{"formula": "monoclinic InRhVO6", "sg": "P21", "xc": "DFT-r2SCAN", "remark": "the magnetic order is undecided", "magnetic moment per formula unit [μB]": 1.00}
{"formula": "CrFeI4", "sg": "Cm", "xc": "vdW-DF2", "remark": "another spin order may be lower", "total spin moment [μB per formula unit]": 7.91}
{"formula": "rhombohedral RaBaTe2", "sg": "R-3m", "xc": "HSEsol", "magnetic moment [μB per formula unit]": 0.00}
{"formula": "AgP2VS6", "sg": "P2/c", "xc": "DFT (LDA)", "remark": "other calculations of this phase find no net moment", "net magnetic moment [μB per formula unit]": 1.36}
{"formula": "Ba3TaNbCrO9", "sg": "P3m1", "xc": "OFR2", "remark": "another spin order may be lower", "magnetic moment [μB/formula unit]": 2.00}
{"formula": "tetragonal Mn2P", "sg": "P4/nmm", "xc": "DFT-r2SCAN", "remark": "not the ground state", "total spin moment [μB per formula unit]": 5.13}
{"formula": "rhombohedral Ba3ClF5", "sg": "R3m", "xc": "DFT-r2SCAN", "total spin moment [μB/formula unit]": 0.00}
{"formula": "TaVSn", "sg": "Cmcm", "xc": "DFT-r2SCAN", "total moment μ_tot [μB per formula unit]": 0.00}
{"formula": "rhombohedral CdReF6", "sg": "R-3", "xc": "DFT-r2SCAN", "total spin moment [μB/formula unit]": 0.00}
{"formula": "cubic Ca3TlO", "sg": "Pm-3m", "xc": "DFT-r2SCAN", "total magnetic moment per formula unit [μB]": 0.51}
{"formula": "orthorhombic Ca2LaGaS5", "sg": "Cmc21", "xc": "DFT-r2SCAN", "M_tot per f.u. [μB]": 0.00}
{"formula": "rhombohedral Sc3Te4", "sg": "R3m", "xc": "rev-vdW-DF2", "net magnetic moment [μB per formula unit]": 0.00}